r2SCAN+rVV10 with HSE06 band edges gives a Tm-on-Ga substitution in ordered Ga0.5Al0.5Sb (R3m) (optimal growth conditions for forming the defect) a formation energy with Fermi level at valence band top (charge 0) of 2.20 eV and a formation energy with Fermi level at valence band top (charge -1) of 3.91 eV.

r2SCAN+rVV10 predicts that LaY3Se4 (P63/mmc) has an electrons per atom (filled shells, La 5d) of 2.2, an electrons per atom (filled shells, La 4f) of 0.2, a band centre from the Fermi level (filled shells, La 4f) of -2.38 eV, an electrons per atom (filled shells, Y 4d) of 2.2, an electrons per atom (filled shells, Se 4p) of 4.6 and a band centre from the Fermi level (filled shells, Se 4p) of -5.08 eV.

PBEsol predicts that an As2 Fe4 Sc1(100) slab (P42/mnm) (6.9 Å thick film) has a density of states within about 0.2 eV of the Fermi level of 0.855 states/eV per atom, a spin polarisation near the Fermi level of 3.30 % and a largest spin moment on one atom of 2.398 μB.

r²SCAN gives Ga6 Mg2 Rh1 (P-3m1) a states at the Fermi level per eV per atom of its element (Rh 4d) of 0.47, a states at the Fermi level per eV per atom of its element (Ga 4s) of 0.088 and a states at the Fermi level per eV per atom of its element (Ga 4p) of 0.27.

r²SCAN gives Cu1 F6 Pb1 Rb1 (Imma) an energy above hull of 49 meV/atom, a cohesive energy of 3.73 eV/atom, a density of 5.22 g/cm³ and a formation energy with spin-orbit coupling of -2.270 eV/atom.

r2SCAN+rVV10 predicts that As1 Ca2 (Cmcm) has a net magnetic moment of 0.0 μB per atom.

r2SCAN+rVV10 predicts that Ba1 La1 Pt1 (P-3m1) has a nearest neighbours (La–Pt) of 2.89 Å and a nearest neighbours (Ba–Pt) of 3.37 Å.

PBEsol gives a neutral Br monovacancy in Br2 Cl1 In2 K1 (I4/mmm) (vs. pure elements, 30 atoms/cell) a formation energy of 2.7 eV.